Simulation summary

- HfZnPN (R-3m): r2SCAN + spin-orbit coupling (remark: The undoped crystal's own electrons and holes change the coefficient by 10 μV/K or more up to 10¹⁹ per cm³ at 600 K and up to 10²⁰ at 900 K, and the second set's often at heavier doping and lower temperature too. Those values hang on the gap, and on giving electrons and holes the same relaxation time. r2SCAN usually makes a gap too narrow. HSE06 gives these bands a gap of 0.78 eV) undoped Seebeck coefficient (300 K) 140 μV/K, undoped Seebeck coefficient (600 K) 93 μV/K, undoped Seebeck coefficient (900 K) 73 μV/K
- trigonal In4N2PSb (P3m1): GAM lowest optical phonon at the zone centre (negative if imaginary) 29.77 cm⁻¹
- trigonal Ga2V4O9 (P-3c1): r2SCAN+rVV10 largest atomic moment 1.48 μB, magnetisation 0.00 T, lead of parallel spins over the best other order -16 meV per magnetic atom
- monoclinic Ru5Rh (C2/m), under biaxial strain of +2.4% in the (001) plane: DFT (r2SCAN) longest distance from Rh to its first shell of neighbours 2.766 Å, strain normal to the (001) plane -1.757 %
- orthorhombic BeTa (Cmcm), using the BeZr cell parameters: DFT-PBEsol density of states within about 0.2 eV of the Fermi level 0.685 states/eV per atom, mean Fermi velocity 4.349 10⁵ m/s, Drude plasma energy (mean over directions) 4.924 eV, resistivity times mean free path, ρλ (mean over directions) 9.905 10⁻¹⁶ Ω m²
- Ba2ThTcO6 (Fm-3m): DFT (r2SCAN) quadrupole coupling size (Th) 4.59 MHz, highest NQR line (Th) 1.38 MHz, field gradient Vzz (Tc) 0.10 ×10²¹ V/m², field gradient's asymmetry (Tc) 0.00, quadrupole coupling size (Tc) 0.310 MHz, highest NQR line (Tc) 0.052 MHz
- rhombohedral Ca2MnI6 (R-3): hybrid DFT (HSE06) calculated band gap 4.2 eV
- triclinic MgIn3Ga (P-1): DFT (r2SCAN) resistivity times mean free path along worst axis 15.4 ×10⁻¹⁶ Ω m²
- wurtzite beryllium oxide (P63mc), B–Li defect pair (B_Be–Li_Be): DFT (r2SCAN) binding energy (positive if they attract) (B_Be(+1) + Li_Be(0) → B_Be–Li_Be(+1)) 0.32 eV, binding energy (positive if they attract) (B_Be(+1) + Li_Be(-1) → B_Be–Li_Be(0)) 0.84 eV, binding energy (positive if they attract) (B_Be(-1) + Li_Be(-1) → B_Be–Li_Be(-2)) -0.21 eV
- K2TlInO4 (P2/m), neutral O vacancy (next to 2 In and 1 Tl), 32-atom cell, from the pure elements: hybrid DFT (HSE06) (remark: doubtful: it includes the strain energy of another functional's geometry) defect formation energy 3.2 eV
- Ga2Al3O8 (C2/m), -1.5% uniaxial strain along [100], other dimensions held: SG4 density of states within about 0.4 eV of the Fermi level 0.376 states/eV per atom
- orthorhombic BiAlO3 (Pcca): r2SCAN shifted to the HSE06 gap refractive index at long wavelengths 2.07, electronic permittivity 4.30, refractive index at 589 nm 2.13, birefringence at long wavelengths 0.054, birefringence at 589 nm 0.066, Abbe number 26
- triclinic Ge4SeS3 (P-1), holes in the valence band: HSE06 + spin-orbit coupling highest power factor over relaxation time (300 K) 12 ×10¹⁰ W/(m K² s), highest power factor over relaxation time (600 K) 32 ×10¹⁰ W/(m K² s), highest power factor over relaxation time (900 K) 50 ×10¹⁰ W/(m K² s)
- tetragonal Cs3Pb2Cl7 (I4/mmm): r2SCAN shifted to the HSE06 gap + spin-orbit coupling calculated onset above band gap 0.00 eV, onset of direct absorption at 10 per μm 3.49 eV, direct absorption at 589 nm 2.0 per μm, efficiency of an ideal solar cell 0.5 μm thick by direct absorption 20.0 %
- C15 PuCo2 (Fd-3m): DFT (r2SCAN) density 13.2 g/cm³; vs observed: density = 13.35 g/cm³ (Cu2Mg type, X-ray)
- orthorhombic Ba3SrO4 (Cmmm): DFT (r2SCAN) electron mass (along b) 0.46 m_e, electron mass (along c) 0.61 m_e, electron mass (along a) 0.63 m_e
- orthorhombic BaNiScS3 (Cmcm): hybrid DFT (HSE06) calculated band gap 0.9 eV
- monoclinic TlAgZrTe3 (P21/m): r2SCAN+rVV10 energy above hull 0.0 meV/atom, cohesive energy 3.84 eV/atom, density 7.29 g/cm³, formation energy with spin-orbit coupling -0.643 eV/atom
- YMgAsO (P4/nmm): hybrid DFT (HSE06) (remark: doubtful) mean electron mass 0.99 m_e
- SrLa2Y (R3m): DFT (r2SCAN) net moment 0.1 μB/atom
- La6Pt2AuN (P21/c): DFT (r2SCAN) energy of formation -1.0 eV/atom
- trigonal GaSiAsSe (P3m1): r2SCAN+rVV10 shifted to the HSE06 gap refractive index at long wavelengths 2.91, electronic permittivity 8.44, refractive index at 589 nm 3.23, birefringence at long wavelengths 0.184, birefringence at 589 nm 0.144, onset of direct absorption at 1 per μm 2.40 eV
- InTi4Te8 (R3m): hybrid DFT (HSE06) calculated least direct gap 0.69 eV
- orthorhombic ZnMnGeO4 (Pnma): hybrid DFT (HSE06) (remark: without LO-TO splitting) top optical phonon 783 cm-1